Calculated properties

rigid-ion Morse (force field) predicts that MgZn2O3 in P3m1 has a cell volume of 141.2 Å³ and a number of atoms in the cell of 12.
r2SCAN meta-GGA predicts that chalcopyrite ZnSiAs2 in I-42d has a cell volume (Z = 4) of 343.4 Å³ and a volume per atom of 21.46 Å³.
GGA-PBEsol gives TiCoAl in P6̄2m, No. 189 a cell volume of 120.0 Å³ and a number of atoms in the cell of 9.
GGA-PBE predicts that NaBaIn₃P₄ in P4̄3m, No. 215 has a cell volume of 269.2 Å³ and a number of formula units Z of 1.
GGA-PBE predicts that ScAl₂Ga₃As₆ in P31m, No. 157 has a cell volume (12 atoms) of 295.4 Å³.
PET-OMAD-S+D3(BJ) (machine-learned potential) gives β-HgS in F-43m a cell volume of 196.6 Å³ and a number of formula units Z of 4.
r2SCAN meta-GGA predicts that LaPt₂Al in P6₃/mmc, No. 194 has a cell volume (8 atoms) of 166.7 Å³.
GGA-PBEsol gives zinc-blende ZnTe a cell volume (Z = 4) of 223.3 Å³.
r2SCAN+D4 predicts that SbTe₂ in P6₃mc, No. 186 has a cell volume of 197.2 Å³ and a number of formula units Z of 2.
GGA-PBE predicts that VO2 in Pca21 has a cell volume (12 atoms) of 108.2 Å³.
GGA-PBEsol predicts that PbCdGeSe₄ in I4̄, No. 82 has a cell volume of 424.2 Å³ and a number of atoms in the cell of 14.
optB88-vdW gives NbMo₂PtTe₈ in P2/m, No. 10 a cell volume (12 atoms) of 333.9 Å³.
SevenNet-l3i5 (machine-learned potential) predicts that BaMnWO₆ in P312, No. 149 has a cell volume (Z = 1) of 136.4 Å³.
HSE06 hybrid DFT gives CsCuF₃ in I4/mcm, No. 140 a cell volume (20 atoms) of 343.0 Å³.
PET-OMat-S (machine-learned potential) predicts that MoCo₃Si₅ in P3m1, No. 156 has a cell volume of 120.1 Å³ and a number of atoms in the cell of 9.
GGA-PBEsol gives MoRe₄Si₃ in I4/mcm, No. 140 a cell volume (32 atoms) of 432.3 Å³.